DFT results

We ran r²SCAN on Cu3 Mo2 O9 (P-1) and found that its first peak position above the first inflection point is 0.5 eV.